First-principles data

r2SCANh gives delafossite LaCuO$_2$ a volume of the unit cell (hexagonal axes) of 216.5 Å³ and a number of formula units Z of 3.

DFT-PBEsol predicts that Zr$_2$AuGa in No. 139 has a volume of the unit cell of 148.5 Å³, a number of atoms in the cell of 8 and a volume per atom of 18.56 Å³.

SevenNet-0 (machine-learned potential) predicts that Ga$_3$AlPN$_3$ in No. 6 has a volume of the unit cell (8 atoms) of 107.9 Å³.

DFT-PBEsol gives fcc Ti a volume of the unit cell of 66.30 Å³ and a number of atoms in the cell of 4.

SevenNet-0 (machine-learned potential) predicts that MgTiAu$_4$ in No. 65 has a volume of the unit cell of 212.5 Å³ and a number of formula units Z of 2.

DFT-r2SCAN gives K2Ba2O3 in C2/m a volume of the unit cell (Z = 2) of 340.2 Å³ and a volume per atom of 24.30 Å³.

DFT-PBEsol gives Ge$_7$STe$_6$ in No. 166 a volume of the unit cell (hexagonal axes) of 1036 Å³, a number of atoms in the cell of 42 and a volume per atom of 24.66 Å³.

DFT-r2SCAN gives Y2Ta3Ge4 in P21/c a volume of the unit cell (18 atoms) of 335.0 Å³ and a volume per atom of 18.61 Å³.

rev-vdW-DF2 gives W2Sn3S6Se4 in P3m1 a volume of the unit cell of 331.2 Å³, a number of atoms in the cell of 15 and a volume per atom of 22.08 Å³.

PBE+D3(BJ) predicts that Ta$_2$W$_2$S$_5$Se$_3$ in No. 8 has a volume of the unit cell of 456.7 Å³ and a number of atoms in the cell of 24.

rev-vdW-DF2 predicts that SnGeO$_2$ in No. 36 has a volume of the unit cell of 264.1 Å³ and a number of atoms in the cell of 16.

PBEsol0 gives Bi$_2$AsSe$_2$ in No. 12 a volume of the unit cell (20 atoms) of 536.8 Å³.

DFT-PBEsol gives Ge$_2$STe in No. 11 a volume of the unit cell of 181.2 Å³ and a number of atoms in the cell of 8.

DFT-HSE06 predicts that Ta2VMoGa2 in P-4m2, #115 has a volume of the unit cell of 93.71 Å³ and a number of formula units Z of 1.

DFT-r2SCAN predicts that CuAlSnS$_4$ in No. 82 has a volume of the unit cell (14 atoms) of 306.7 Å³.

DFT-PBEsol gives AuTlSe$_2$ in No. 119 a volume of the unit cell (Z = 2) of 195.4 Å³ and a volume per atom of 24.43 Å³.

r2SCAN+rVV10 predicts that PbSiO3 in Pbcm has a volume of the unit cell (Z = 4) of 265.2 Å³.

PET-OMAD-S (machine-learned potential) predicts that Ta5NbN6 in P-6 has a volume of the unit cell (12 atoms) of 135.1 Å³.

DFT-r2SCAN gives K$_3$IrO$_5$ in No. 152 a volume of the unit cell of 466.6 Å³, a number of formula units Z of 3 and a volume per atom of 17.28 Å³.

HSE03 predicts that Nb$_5$Zn in No. 65 has a volume of the unit cell (Z = 2) of 207.4 Å³.

DFT-HSE06 gives LiMn(O2)(PO4) in P42/m a volume of the unit cell (18 atoms) of 186.8 Å³.

PET-OMAD-S (machine-learned potential) gives CdHg$_3$Te$_4$ in No. 160 a volume of the unit cell (hexagonal axes) of 829.1 Å³, a number of formula units Z of 3 and a volume per atom of 34.55 Å³.

DFT-PBEsol gives Sr2TiAlO6 in Fm-3m, #225 a volume of the unit cell (40 atoms) of 452.7 Å³.

rev-vdW-DF2 predicts that Ba$_2$FeZnN in No. 123 (remark: not the ground state; doubtful) has a volume of the unit cell of 116.9 Å³ and a number of atoms in the cell of 5.

DFT-r2SCAN gives Rb$_2$GeSeTe in No. 11 a volume of the unit cell of 405.9 Å³, a number of formula units Z of 2 and a volume per atom of 40.59 Å³.

DFT-r2SCAN gives WRu$_2$Pt in No. 38 a volume of the unit cell (16 atoms) of 233.6 Å³.

revTPSS predicts that WC-type TaAs has a volume of the unit cell (Z = 1) of 34.13 Å³.

SevenNet-0 (machine-learned potential) gives BaAuAgGe$_2$ in No. 119 a volume of the unit cell (10 atoms) of 235.7 Å³ and a volume per atom of 23.57 Å³.

DFT-r2SCAN predicts that HfW$_2$C$_2$ in No. 12 has a volume of the unit cell (10 atoms) of 123.3 Å³.

r2SCAN+rVV10 gives Sn$_2$TeSeO$_{10}$ in No. 5 a volume of the unit cell of 410.7 Å³ and a number of formula units Z of 2.

PET-OMAD-S (machine-learned potential) predicts that HgCdTe$_2$ in No. 186 has a volume of the unit cell of 275.6 Å³ and a number of formula units Z of 2.

DFT-r2SCAN gives La3P2O in Pnma a volume of the unit cell of 599.5 Å³ and a number of atoms in the cell of 24.